formula & space group & case & functional & remark & result \\
\hline
RhF3 & R-3c & Cl on F's site & DFT-HSE06 & - & ε(+/0) − Ev 0.07 eV; Ec − ε(+/0) 3.08 eV \\
BaZrO3 (barium zirconium oxide) & #167 & nitrogen replacing oxygen (NO) & r2SCAN with HSE06 band edges & further charges may be stable & ε(3+/2+) − Ev 1.32 eV; Ec − ε(3+/2+) 3.38 eV \\
tilasite (CaMg(AsO4)F) & - & molybdenum replacing arsenic (MoAs) & DFT-HSE06 & - & ε(+/0) − Ev 4.40 eV; Ec − ε(+/0) 1.92 eV; ε(0/−) − Ev 5.96 eV \\
RhSbP & #14 & carbon replacing phosphorus (CP) & r2SCAN with HSE06 band edges & - & ε(0/−) − Ev 0.01 eV; Ec − ε(0/−) 0.73 eV \\
Ca3(PO4)2 (tricalcium orthophosphate) & #166 & nitrogen replacing oxygen (NO), 18h site at (0.16, 0.84, 0.57) & r2SCAN with HSE06 band edges & further charges may be stable & ε(3+/+) − Ev 1.11 eV; Ec − ε(3+/+) 6.37 eV; ε(+/0) − Ev 1.90 eV; Ec − ε(+/0) 5.58 eV; ε(0/−) − Ev 2.60 eV; Ec − ε(0/−) 4.88 eV \\
Cs3Tb2DyS6 & #12 & sulfur vacancy defect (VS), 4i site at (0.23, 0, 0.68) & r2SCAN+rVV10 with HSE06 band edges & further charges may be stable; 4f levels left out & ε(2+/+) − Ev 1.89 eV; Ec − ε(2+/+) 1.10 eV; ε(+/0) − Ev 2.93 eV; Ec − ε(+/0) 0.06 eV \\
CdS (cadmium monosulfide) & #186 & yttrium replacing cadmium (YCd), Wyckoff position 2a (0, 0, 0) & DD-RSH-CAM & - & ε(+/0) − Ev 2.74 eV; Ec − ε(+/0) 0.03 eV \\
Sr6CaHf(BO3)6 & #148 & beryllium replacing boron (BeB) & r2SCAN with HSE06 band edges & - & ε(+/0) − Ev 1.29 eV; Ec − ε(+/0) 5.17 eV; ε(0/−) − Ev 1.43 eV; Ec − ε(0/−) 5.03 eV \\
h-gallium monotelluride & - & antimony replacing tellurium (SbTe) & DD-RSH-CAM & - & ε(0/−) − Ev 0.04 eV; Ec − ε(0/−) 1.07 eV \\
MgHg2Se3 & #44 & mercury vacancy defect (VHg) & DFT-HSE06 & further charges may be stable & ε(4+/2+) − Ev 0.04 eV; Ec − ε(4+/2+) 0.93 eV; ε(2+/0) − Ev 0.43 eV; Ec − ε(2+/0) 0.54 eV; ε(0/2−) − Ev 0.64 eV; Ec − ε(0/2−) 0.33 eV \\
SbO(AsO4) & #19 & arsenic on the antimony site (AsSb) & DFT-HSE06 & - & ε(2+/+) − Ev 0.19 eV; Ec − ε(2+/+) 3.78 eV; ε(+/0) − Ev 0.62 eV; Ec − ε(+/0) 3.35 eV \\
TiGeO4 & P21/c & interstitial O & r2SCAN with HSE06 band edges & further charges may be stable & ε(0/2−) − Ev 2.00 eV; Ec − ε(0/2−) 1.22 eV \\